Within DFT (r2SCAN), ScFeAl2 (space group Cmcm) (remark: the magnetic order is undecided) is found to have a total spin moment per formula unit of 0.00 μB.

Within DFT (r2SCAN), LaBN$_2$ (space group P2$_1$, No. 4) is found to have a total spin moment per formula unit of 0.00 μB.

Ru$_3$ZnGe$_2$ (space group Cmmm, No. 65) was studied in DFT (r2SCAN), where its total spin moment per formula unit equals 0.00 μB.

Within r2SCAN+rVV10, CsTiF$_4$ (space group P4/mmm, No. 123) is found to have a total spin moment per formula unit of 0.00 μB.

Within r2SCAN+rVV10, TeSeO4 (space group P42/m) is found to have a total spin moment per formula unit of 0.00 μB.

RhSbSe (space group P213) was studied in DFT (r2SCAN), where its total spin moment per formula unit equals 0.00 μB.

Rb$_2$HgO$_2$ (space group I4/mmm, No. 139) was studied in r2SCAN+rVV10, where its total spin moment per formula unit equals 0.00 μB.

SrCo$_3$Ge$_2$ (space group P6$_3$/mmc, No. 194) was studied in DFT (r2SCAN), where its total spin moment per formula unit equals 0.00 μB.

Within DFT (r2SCAN), Zr$_2$VPd (space group P4/mmm, No. 123) is found to have a total spin moment per formula unit of 0.00 μB.

Within rev-vdW-DF2, Tl2SrXeS2 (space group P3m1) is found to have a total spin moment per formula unit of 0.00 μB.

Within DFT (r2SCAN), Hf$_3$Ir$_3$B$_2$As (space group P$\bar{6}$, No. 174) is found to have a total spin moment per formula unit of 0.00 μB.

V$_3$(BO$_3$)$_2$ (space group Pnnm, No. 58) was studied in r2SCAN+U, where its total spin moment per formula unit equals 0.00 μB.

Within DFT (LDA), IrNi$_3$Cu$_2$ (space group P$\bar{3}$m1, No. 164) (remark: doubtful; another spin order may be lower) is found to have a total spin moment per formula unit of 0.90 μB.

Within DFT (r2SCAN), Mn$_6$SnO$_8$ (space group Immm, No. 71) (remark: another spin order may be lower) is found to have a total spin moment per formula unit of 17.69 μB.

Sr$_3$Au$_2$Fe$_2$O$_5$Se$_2$ (space group I4/mmm, No. 139) was studied in TASK (remark: another spin order may be lower), where its total spin moment per formula unit equals 9.85 μB.

Within r2SCAN+SOC, CrCu3 (space group Fm-3m) (remark: not the ground state) is found to have a total spin moment per formula unit of 3.87 μB.

Sc2Mg2Zr (space group I4/mmm) was studied in DFT (r2SCAN), where its total spin moment per formula unit equals 0.00 μB.

Within r2SCAN+rVV10, Ta$_2$W$_6$HgBi (space group P4/nmm, No. 129) is found to have a total spin moment per formula unit of 0.00 μB.

Within DFT (r2SCAN), Sr2Pd2N (space group Pmmm) is found to have a total spin moment per formula unit of 0.14 μB.

MnFeCo$_2$Ni$_4$ (space group Pmm2, No. 25) was studied in DFT (r2SCAN) (remark: another spin order may be lower), where its total spin moment per formula unit equals 12.42 μB.

TlNO$_2$ (space group P3$_1$, No. 144) was studied in DFT (PBEsol), where its total spin moment per formula unit equals 0.00 μB.

Within DFT (PBE), AgCrP2S6 (space group P2/c) is found to have a total spin moment per formula unit of 0.00 μB.

TiVSn (space group P6$_3$/mcm, No. 193) was studied in DFT (r2SCAN), where its total spin moment per formula unit equals 0.00 μB.

LiIn$_2$S$_4$ (space group Fd$\bar{3}$m, No. 227) was studied in DFT (r2SCAN), where its total spin moment per formula unit equals 1.00 μB.

NaMg$_3$(CO$_3$)$_4$ (space group R32, No. 155) was studied in DFT (r2SCAN), where its total spin moment per formula unit equals 1.0 μB.

Within DFT (r2SCAN), ThRhC$_2$ (space group Amm2, No. 38) is found to have a total spin moment per formula unit of 0.00 μB.

Within DFT (r2SCAN), TlScW$_2$O$_8$ (space group P2/c, No. 13) is found to have a total spin moment per formula unit of 0.00 μB.

Hf$_3$TiNi$_2$ (space group Fmm2, No. 42) was studied in DFT (PBE), where its total spin moment per formula unit equals 0.00 μB.

Within r2SCAN+U, crednerite CuMnO$_2$ is found to have a total spin moment per formula unit of 0.00 μB.

Within DFT (r2SCAN), Ti$_6$Pd$_2$Cd (space group I4/mmm, No. 139) is found to have a total spin moment per formula unit of 0.00 μB.

Within DFT (r2SCAN), TaMoMn$_4$ (space group F$\bar{4}$3m, No. 216) is found to have a total spin moment per formula unit of 0.00 μB.

Within DFT (r2SCAN), CaMgCd (space group P$\bar{6}$m2, No. 187) is found to have a total spin moment per formula unit of 0.00 μB.